Simulation summary

tetragonal HfPdAl2 (space group P4/mmm, no. 123) by DFT-PBEsol -> cell volume (Z = 1) 65.10 Å³
cubic Laves phase ZrW2 by DFT-PBEsol -> cell volume 436.1 Å³, number of atoms in the cell 24
tetragonal CsGa2Ta8Te8 (space group P4/m, no. 83) by DFT-r2SCAN -> cell volume (Z = 1) 539.6 Å³, volume per atom 28.40 Å³
PtNiGeSi (space group Pmn21) by PET-OMat-S (machine-learned potential) -> cell volume 116.5 Å³, number of formula units Z 2
trigonal PbSi2CGe2 (space group P3m1, no. 156) by DFT-r2SCAN -> cell volume 115.1 Å³, number of atoms in the cell 6
orthorhombic Ca3MgO4 (space group Pmmm, no. 47) by DFT-HSE06 -> cell volume 102.5 Å³, number of atoms in the cell 8
trigonal Ba2SrMg6N6 (space group P-31m, no. 162) by DFT-r2SCAN -> cell volume (Z = 1) 228.9 Å³, volume per atom 15.26 Å³
rhombohedral AuZnBi (space group R-3m, no. 166) by r2SCAN+rVV10 -> cell volume (hexagonal axes) 412.9 Å³, number of formula units Z 6
triclinic Ag3InGeO5 (space group P-1, no. 2) by DFT-r2SCAN -> cell volume 271.0 Å³, number of atoms in the cell 20, volume per atom 13.55 Å³
orthorhombic VNiZn (space group Imm2, no. 44) by DFT-PBE -> cell volume 75.25 Å³, number of atoms in the cell 6
monoclinic Ca4Pd4As3 (space group C2/c, no. 15) by DFT-r2SCAN -> cell volume (Z = 4) 887.5 Å³
orthorhombic WMo2Se4S2 (space group Amm2, no. 38) by DFT-r2SCAN -> cell volume 417.2 Å³, number of formula units Z 2